Simulation summary

crystal  space group  theory  result
FePdRh6  P4/mmm, tetragonal  r2SCAN meta-GGA  maximum sphere-projected spin moment 3.38 Bohr magnetons
ordered Hf0.75Zr0.25Zn2  P3m1, trigonal  r2SCAN meta-GGA  μ_0M_s 0.25 T; spin polarization of the density of states at the Fermi level -26 %